Computed values

Formula  Space group  Theory  Result
Mn₃CsTe₄  P2  GGA-PBE  cell volume 302.6 Å³; number of formula units Z 1
Pd₃TiSi₃  Pnma  r²SCAN  cell volume 423.6 Å³; number of formula units Z 4
MgLa2O4  I4/mmm  GGA-PBEsol  cell volume 186.3 Å³; number of atoms in the cell 14
Ag₂BeI₃Br  Cm  PET-OMAD-S (machine-learned potential)  cell volume 451.9 Å³; number of atoms in the cell 14
NbBi₆O₁₂  R3̄  r²SCAN  cell volume (hexagonal axes) 872.7 Å³; number of atoms in the cell 57
Na4Bi2O  P2/m  optB88-vdW  cell volume 971.0 Å³; number of formula units Z 6
Cr2As  P4/nmm  LDA  cell volume 73.75 Å³; number of atoms in the cell 6; volume per atom 12.29 Å³
InNO4  P3121  r²SCAN  cell volume 179.0 Å³; number of formula units Z 3
cubic perovskite rubidium germanium bromide  -  GGA-PBEsol  cell volume 161.7 Å³; number of atoms in the cell 5
Rb2WS4  Pnma  r2SCAN+rVV10  cell volume (28 atoms) 833.6 Å³; volume per atom 29.77 Å³
AlAuPd  P4/mmm  r²SCAN  cell volume (12 atoms) 184.3 Å³
V3Si5Ge  C2  r2SCAN-L  cell volume (18 atoms) 232.2 Å³